First-principles data

Formula & Symmetry & Theory & Result \\
\hline
Ni-Pd-Cu-Sn compound NiPdCuSn & I-4m2, tetragonal & DFT-r2SCAN & interband ε2 (0.5 eV) 26; interband ε2 (0.75 eV) 18; interband ε2 (1 eV) 14; interband ε2 (1.25 eV) 14; interband ε2 (1.5 eV) 16; interband ε2 (2 eV) 13 \\
strontium magnesium germanide SrMg2Ge2 & I4/mmm, tetragonal & DFT-r2SCAN & interband ε2 (3 eV) 14; interband ε2 (5 eV) 6.8 \\
Sc-Ni-Ag compound Sc2NiAg & P4/mmm, tetragonal & DFT-r2SCAN & interband ε2 (3 eV) 10; interband ε2 (5 eV) 7.9 \\
barium nickel arsenide BaNi3As3 & Pm-3n, cubic & DFT-r2SCAN & interband ε2 (0.5 eV) 61; interband ε2 (0.75 eV) 47; interband ε2 (1 eV) 34; interband ε2 (1.25 eV) 34; interband ε2 (1.5 eV) 31; interband ε2 (2 eV) 9.4 \\
barium gold bromide Ba4Au3Br & Cmmm, orthorhombic & DFT-r2SCAN & interband ε2 (0.5 eV) 61; interband ε2 (0.75 eV) 32; interband ε2 (1 eV) 20; interband ε2 (1.25 eV) 17; interband ε2 (1.5 eV) 11; interband ε2 (2 eV) 1.9 \\
Mo3P & I-42m & DFT-r2SCAN & interband ε2 (3 eV) 23; interband ε2 (5 eV) 12 \\
RuIrTe4 & P2/m & DFT-r2SCAN & interband ε2 (3 eV) 20; interband ε2 (5 eV) 9.4 \\
barium bismuth oxide Ba4Bi3O11 & Amm2, orthorhombic & DFT-r2SCAN & interband ε2 (0.5 eV) 0.00; interband ε2 (0.75 eV) 0.00; interband ε2 (1 eV) 0.00; interband ε2 (1.25 eV) 1.6; interband ε2 (1.5 eV) 4.0; interband ε2 (2 eV) 2.4 \\
calcium rhodium germanide CaRh4Ge6 & I-42m, tetragonal & DFT-r2SCAN & interband ε2 (0.5 eV) 29; interband ε2 (0.75 eV) 17; interband ε2 (1 eV) 15; interband ε2 (1.25 eV) 12; interband ε2 (1.5 eV) 9.8; interband ε2 (2 eV) 19 \\
iron zinc indium nitride Fe6ZnInN2 & R-3m, rhombohedral & DFT-r2SCAN & interband ε2 (3 eV) 13; interband ε2 (5 eV) 9.6 \\
Rh4SiP & R-3m, rhombohedral & DFT-r2SCAN & interband ε2 (0.5 eV) 51; interband ε2 (0.75 eV) 24; interband ε2 (1 eV) 16; interband ε2 (1.25 eV) 14; interband ε2 (1.5 eV) 11; interband ε2 (2 eV) 9.7 \\
Ca-Ru-Ga compound Ca2Ru2Ga3 & C2/m, monoclinic & DFT-r2SCAN & interband ε2 (0.5 eV) 47; interband ε2 (0.75 eV) 24; interband ε2 (1 eV) 26; interband ε2 (1.25 eV) 24; interband ε2 (1.5 eV) 22; interband ε2 (2 eV) 15 \\
Ba2Ag7Ga2 & C2/m & DFT-r2SCAN & interband ε2 (3 eV) 5.5; interband ε2 (5 eV) 4.5 \\
Mg-Ni compound Mg3Ni2 & R-3, rhombohedral & DFT-r2SCAN & interband ε2 (0.5 eV) 91; interband ε2 (0.75 eV) 48; interband ε2 (1 eV) 28; interband ε2 (1.25 eV) 27; interband ε2 (1.5 eV) 22; interband ε2 (2 eV) 17 \\
Hf-Zr-Pd compound HfZr2Pd5 & Pbam, orthorhombic & DFT-r2SCAN & interband ε2 (3 eV) 13; interband ε2 (5 eV) 12 \\
Ba-Mg-Au-Zn compound BaMg2Au4Zn & R-3m, rhombohedral & DFT-r2SCAN & interband ε2 (0.5 eV) 44; interband ε2 (0.75 eV) 34; interband ε2 (1 eV) 27; interband ε2 (1.25 eV) 31; interband ε2 (1.5 eV) 34; interband ε2 (2 eV) 23 \\
strontium gold antimonide SrAu4Sb & F-43m, cubic & DFT-r2SCAN & interband ε2 (3 eV) 15; interband ε2 (5 eV) 6.8 \\
Ba-Al compound BaAl3 & P63/mmc, hexagonal & DFT-r2SCAN & interband ε2 (0.5 eV) 60; interband ε2 (0.75 eV) 20; interband ε2 (1 eV) 11; interband ε2 (1.25 eV) 12; interband ε2 (1.5 eV) 15; interband ε2 (2 eV) 17 \\
Au8Al & I4/mmm & DFT-r2SCAN & interband ε2 (3 eV) 7.6; interband ε2 (5 eV) 4.7 \\
silver germanide Ag7Ge & Fm-3m, cubic & DFT-r2SCAN & interband ε2 (3 eV) 3.0; interband ε2 (5 eV) 4.1 \\
Sc-Zr-Ag compound Sc3ZrAg2 & P4/mmm, tetragonal & DFT-r2SCAN & interband ε2 (3 eV) 9.6; interband ε2 (5 eV) 5.0 \\
Ni-Rh compound NiRh3 & P4/mmm, tetragonal & DFT-r2SCAN & interband ε2 (0.5 eV) 233; interband ε2 (0.75 eV) 123; interband ε2 (1 eV) 75; interband ε2 (1.25 eV) 56; interband ε2 (1.5 eV) 44; interband ε2 (2 eV) 29 \\
Sr-Mg-Ag compound Sr2MgAg2 & C2/m, monoclinic & DFT-r2SCAN & interband ε2 (3 eV) 2.9; interband ε2 (5 eV) 2.3 \\
Y3Mg2Au3Sn & Amm2 & DFT-r2SCAN & interband ε2 (3 eV) 12; interband ε2 (5 eV) 5.9 \\